When PdHgBaF6 [C2] is calculated with DFT-r2SCAN, the energy above hull is 29 meV/atom, the cohesive energy is 3.71 eV/atom, the density is 6.07 g/cm³ and the formation energy with spin-orbit coupling is -2.388 eV/atom. We ran r²SCAN+rVV10 on Bi3La5Br [P63/mcm] and found that its states at the Fermi level per eV per atom of its element (La 5d) is 0.77, its states at the Fermi level per eV per atom of its element (La 4f) is 0.084, its states at the Fermi level per eV per atom of its element (Bi 6s) is 0.005, its states at the Fermi level per eV per atom of its element (Bi 6p) is 0.079 and its states at the Fermi level per eV per atom of its element (Br 4p) is 0.020. When Al2MnTe4 [I-4] is calculated with r²SCAN+rVV10, the electron density of states mass is 1.2 m_e, the effective density of conduction states at 300 K is 3.3e+19 per cm³, the distance to the next conduction band of its spin is 0.01 eV, the hole mass is 1.5 m_e, the hole density of states mass is 2.3 m_e and the effective density of valence states at 300 K is 8.6e+19 per cm³. We ran r²SCAN+rVV10 on amorphous silicon zirconium oxynitride (Si0.86Zr0.14O0.687N0.875) (remark: a learned potential made the glass) and found that its harmonic heat capacity (500 K) is 0.836 J/(g K) and its harmonic heat capacity (600 K) is 0.892 J/(g K). We ran r²SCAN+rVV10 shifted to the HSE06 gap on Rb3P [P63/mmc] and found that its computed onset above band gap is 0.24 eV, its onset of direct absorption at 10 per μm is 1.75 eV, its direct absorption at 589 nm is 19 per μm and its efficiency of an ideal solar cell 0.5 μm thick by direct absorption is 12.4 %. When PtNb [P4/nmm] is calculated with PBEsol+DMFT, the largest lasting moment of a d shell in the paramagnet is 0.081 μB, the largest instantaneous moment of a d shell is 1.727 μB and the mass enhancement of the quasiparticles is 1.065. When CrV3Ti2 [R-3m] is calculated with DFT-r2SCAN, the resistivity times mean free path along worst axis is 12.8 ×10⁻¹⁶ Ω m² and the spin polarisation of current is 9 %. We ran DFT-r2SCAN on RuTl2Na3O6 [C2/m] and found that its electrons per atom (filled shells, Tl 6s) is 1.1, its band centre from the Fermi level (filled shells, Tl 6s) is -5.86 eV, its electrons per atom (filled shells, Tl 6p) is 0.7, its band centre from the Fermi level (filled shells, Tl 6p) is -4.87 eV, its electrons per atom (filled shells, Ru 4d) is 6.0 and its band centre from the Fermi level (filled shells, Ru 4d) is -3.57 eV.